Computed values

Mg4SiGe (P4/mmm) was studied in PBE, where its unit cell volume equals 130.2 Å³, its number of formula units Z equals 1 and its volume per atom equals 21.70 Å³.

Within PBE, the Zn-Pb compound ZnPb (R-3m) is found to have a cell volume (hexagonal axes) of 149.9 Å³ and a number of atoms in the cell of 6.

Within PBEsol, the Sc-Cu-Al compound Sc5Cu4Al (P4/mmm) is found to have a volume of the unit cell (Z = 1) of 170.2 Å³ and a volume per atom of 17.02 Å³.

KMn5(SeO3)6 (C2/c) was studied in r²SCAN+U, where its cell volume V (Z = 4) equals 1750 Å³ and its volume per atom equals 14.58 Å³.

the titanium ruthenium silicide TiRu6Si5 (Cmmm) was studied in PET-OMat-S (machine-learned potential), where its unit cell volume (Z = 2) equals 309.6 Å³.

BaGeF2I2 (R-3m) was studied in rev-vdW-DF2, where its unit cell volume (hexagonal axes) equals 505.8 Å³, its number of atoms in the cell equals 18 and its volume per atom equals 28.10 Å³.

Cu2GaBS4 (I-4) was studied in PET-OMat-S (machine-learned potential), where its volume of the conventional unit cell (16 atoms) equals 265.3 Å³.

Within r2SCAN, the Ru-Pt compound RuPt3 (Pm-3m) is found to have a volume of the unit cell (4 atoms) of 59.48 Å³ and a volume per atom of 14.87 Å³.